Simulation summary

Within r2SCAN, Zn3CoLa4 [P4/mmm, no. 123] is found to have an energy width ΔE of the hyperbolic window of 0.00 eV and a mean interband ε″ (800–2500 nm) of 36.

Within r2SCAN, Sc2YCa [P4mm, no. 99] is found to have an energy width ΔE of the hyperbolic window of 0.00 eV and a mean interband ε″ (800–2500 nm) of 33.